Simulation summary

Crystal & Space group & Functional & Result \\
\hline
orthorhombic Al$_3$Ba$_2$Ge$_4$Ni & C222, orthorhombic & DFT (PBEsol) & unit cell volume (20 atoms) 424.2 Å³; volume per atom 21.21 Å³ \\
lutetium cobaltite perovskite & Pnma, orthorhombic & r2SCAN meta-GGA & unit cell volume (20 atoms) 198.2 Å³ \\